DFT results

compound, space group, method, energy above hull [meV/atom], cohesive energy [eV/atom], states at Fermi level [per eV per atom], unenhanced Sommerfeld coefficient [mJ/(mol K²)], density [g/cm³], formation energy with spin-orbit coupling [eV/atom]
TiNb₂Sn, P4/mmm, DFT (r2SCAN), 48, 5.45, 0.68, 6.40, 7.99, -0.245